## La2OSeF2 (No. 166)
DFT (r2SCAN) results
unit cell volume (hexagonal axes, 36 atoms): 667.1 Å³

## BaMgSbH (P3m1)
WC results
volume of the conventional unit cell: 97.90 Å³
number of formula units Z: 1

## Mo8WTa3 (No. 71)
DFT (r2SCAN) results
volume of the unit cell (Z = 2): 387.8 Å³

## AuPd2AgGe2 (No. 156)
MACE-MPA-0 (machine-learned potential) results
unit cell volume (6 atoms): 102.0 Å³
volume per atom: 17.00 Å³

## Mo2NbTiO6 (No. 146)
DFT (PBEsol) results
remark: doubtful
volume of the unit cell (hexagonal axes): 319.1 Å³
number of atoms in the cell: 30

## ordered Sn1.5Si3.5C (No. 156)
DFT (PBEsol) results
unit-cell volume (12 atoms): 251.3 Å³

## RuLa4 (No. 57)
DFT (r2SCAN) results
cell volume V (20 atoms): 664.8 Å³

## ZrS2 (R-3m)
r2SCAN+rVV10 results
cell volume (hexagonal axes): 415.6 Å³
number of formula units Z: 6

## Ti2PoO6 (C2)
hybrid DFT (HSE06) results
volume of the unit cell: 225.4 Å³
number of atoms in the cell: 18

## AlWS4 (No. 14)
DFT (PBEsol) results
cell volume V: 212.6 Å³
number of atoms in the cell: 12

## Cd6ZnBa (No. 123)
HISS+SOC results
unit cell volume (Z = 1): 208.6 Å³
volume per atom: 26.08 Å³

## CdZnHg2Se3Te (Cm)
DFT (r2SCAN) results
volume of the unit cell: 465.0 Å³
number of atoms in the cell: 16